First-principles data

tetragonal TiRuPtGa (space group I$\bar{4}$m2, #119) by DFT-r2SCAN => E above hull 0.0 meV per atom, energy of cohesion 5.69 eV per atom, total density of states (TDOS) at E$_F$ 0.26 per eV per atom, bare Sommerfeld coefficient 2.40 mJ/(mol K²), calculated density 11.92 g/cm³, SOC-corrected formation energy -0.810 eV per atom
tetragonal MgPdIn$_5$ (space group P4/mmm, #123) by DFT-r2SCAN => E above hull 57 meV per atom, energy of cohesion 2.75 eV per atom, total density of states (TDOS) at E$_F$ 0.39 per eV per atom, bare Sommerfeld coefficient 6.37 mJ/(mol K²), calculated density 7.22 g/cm³
orthorhombic Sc$_3$HfCo$_4$ (space group Pmmm, #47), +1.5% biaxial strain in the (001) plane by PBEsol+DMFT => γ 22.760 mJ/(mol K²)
Rb3Tl2O4 (space group C2/c) by DFT-r2SCAN => E above hull 77 meV per atom, energy of cohesion 3.04 eV per atom, total density of states (TDOS) at E$_F$ 0.19 per eV per atom, bare Sommerfeld coefficient 4.05 mJ/(mol K²), calculated density 5.86 g/cm³, SOC-corrected formation energy -1.055 eV per atom
TaWIr3Co3 (space group Amm2), at 5 GPa by PBEsol+DMFT => γ 19.208 mJ/(mol K²)
monoclinic Sr$_8$In$_2$Sn (space group C2/m, #12) by DFT-r2SCAN => E above hull 28 meV per atom, energy of cohesion 2.47 eV per atom, total density of states (TDOS) at E$_F$ 0.35 per eV per atom, bare Sommerfeld coefficient 9.1 mJ/(mol K²), calculated density 3.86 g/cm³, SOC-corrected formation energy -0.430 eV per atom
NbAu2Ag (space group P4/mmm) by PBEsol+DMFT => γ 6.684 mJ/(mol K²)
monoclinic Na$_3$GeTe$_3$ (space group P2$_1$/c, #14) by r2SCAN+rVV10 => phonon entropy S$_{ph}$(50 K) 64.4 J/(mol K), phonon entropy S$_{ph}$(100 K) 143.5 J/(mol K), phonon entropy S$_{ph}$(200 K) 249.2 J/(mol K), phonon entropy S$_{ph}$(298 K) 315.7 J/(mol K), phonon entropy S$_{ph}$(600 K) 435.4 J/(mol K), phonon entropy S$_{ph}$(1000 K) 524.3 J/(mol K)